Crystal  Space group  Theory  Result
ordered Zr$_{0.5}$Ti$_{0.5}$O$_2$  P$\bar{4}$m2  MACE-MPA-0 (machine-learned potential)  cell volume V 66.38 Å³; number of atoms in the cell 6
CoCuPt  Imm2  r²SCAN  unit cell volume (Z = 2) 77.04 Å³
B-Nb$_2$O$_5$  -  r²SCAN  cell volume V 338.0 Å³; number of formula units Z 4
HfTaTe  P4/nmm  r²SCAN+rVV10  unit cell volume (Z = 2) 137.3 Å³
BMgN$_3$Sr$_2$  P4/mmm  PBEsol  unit cell volume 109.1 Å³; number of formula units Z 1
CsF$_6$LuPb  P$\bar{1}$  PBE  unit cell volume (18 atoms) 317.2 Å³
AgHf$_4$N$_2$Zn  P$\bar{6}$m2  HISS+SOC  cell volume V (Z = 1) 126.9 Å³
Ba3Pd3Zn3Ga2Si  Cm  HSE06  unit cell volume (24 atoms) 591.7 Å³
CaCrN$_4$Zr$_2$  Cmcm  r²SCAN  conventional cell volume (32 atoms) 404.2 Å³; volume per atom 12.63 Å³
AlAs$_3$In$_6$P$_4$  R3m  WC  conventional cell volume (hexagonal axes, 42 atoms) 1099 Å³; volume per atom 26.16 Å³
N$_8$Si$_5$Zr  Pm  CHGNet 0.3.0 (machine-learned potential)  unit cell volume (14 atoms) 165.3 Å³; volume per atom 11.80 Å³
Ti3Ta2NbGeSi2  Amm2, #38  vdW-DF2  unit-cell volume 304.4 Å³; number of formula units Z 2
Mo$_4$W$_5$  C2/m  r²SCAN+D3(BJ)-ATM  unit cell volume 282.4 Å³; number of atoms in the cell 18
P$_2$PbS$_6$Sn  P2$_1$  r²SCAN  unit cell volume (Z = 2) 475.8 Å³
Ca$_2$O$_6$ScTa  P4/mmm  PBEsol  volume of the conventional unit cell (Z = 1) 128.2 Å³
Ca2BiTaO6  Fm-3m  MACE-MPA-0 (machine-learned potential)  unit cell volume 627.6 Å³; number of atoms in the cell 40